RuHf2Ta2 [I4/mmm, #139] was studied in r2SCAN, where its unit-cell volume equals 187.5 Å³ and its number of formula units Z equals 2.
Within r2SCAN+rVV10, HgZn2S3 [P61] is found to have a cell volume of 763.2 Å³, a number of formula units Z of 6 and a volume per atom of 21.20 Å³.